First-principles data

crystal, system, method, remark, result
a-ZrO2, "S(O), mean value for the sites sampled", HSE06 hybrid DFT, this method missed its lab check; a learned potential made the glass, vertical level above valence band (charge 0 to +1) 0.63 eV; vertical level below conduction band (charge 0 to +1) 4.57 eV; vertical level above valence band (charge -1 to 0) 3.65 eV; vertical level below conduction band (charge -1 to 0) 1.52 eV
amorphous In2O3, "Pd on In's site, mean over sites", HSE06 hybrid DFT, this method missed its lab check; a learned potential made the glass; often inside a band, vertical level above valence band (charge 0 to -1) 2.93 eV; vertical level below conduction band (charge 0 to -1) -0.78 eV
amorphous Nb2O5, "Zr on Nb's site, mean over sites", HSE06 hybrid DFT, this method missed its lab check; a learned potential made the glass, vertical level above valence band (charge 0 to -1) 2.86 eV; vertical level below conduction band (charge 0 to -1) 1.45 eV
a-Al2HfO5, "P(Al), mean value for the sites sampled", HSE06 hybrid DFT, this method missed its lab check; a learned potential made the glass, vertical level above valence band (charge +1 to +2) 1.19 eV; vertical level below conduction band (charge +1 to +2) 4.58 eV; vertical level above valence band (charge +1 to 0) 5.08 eV; vertical level below conduction band (charge +1 to 0) 0.68 eV; vertical level above valence band (charge 0 to +1) 0.33 eV; vertical level below conduction band (charge 0 to +1) 5.40 eV
a-TeO2, "vanadium dopant on a Te site, mean value for the sites sampled", HSE06 hybrid DFT, this method missed its lab check; a learned potential made the glass; only 2 of 6 sites gave a value, vertical level above valence band (charge -2 to -1) 2.12 eV; vertical level below conduction band (charge -2 to -1) 1.85 eV
a-LaAlO3, "Si(O), mean value for the sites sampled", HSE06 hybrid DFT, this method missed its lab check; a learned potential made the glass, vertical level above valence band (charge -1 to -2) 5.00 eV; vertical level below conduction band (charge -1 to -2) 0.27 eV; vertical level above valence band (charge -2 to -1) 2.79 eV; vertical level below conduction band (charge -2 to -1) 2.48 eV
a-Ge2As3Se5, "electrons trapped by the film itself, mean value for the sites sampled", HSE06 hybrid DFT, this method missed its lab check; a learned potential made the glass; often inside a band, vertical level above valence band (charge -1 to -2) 1.64 eV; vertical level below conduction band (charge -1 to -2) 0.07 eV
a-InGaZnO4, "Ag(i), mean value for the sites sampled", HSE06 hybrid DFT, this method missed its lab check; a learned potential made the glass; often inside a band, vertical level above valence band (charge +2 to +3) -0.61 eV; vertical level below conduction band (charge +2 to +3) 3.28 eV; vertical level above valence band (charge +1 to +2) -0.39 eV; vertical level below conduction band (charge +1 to +2) 3.07 eV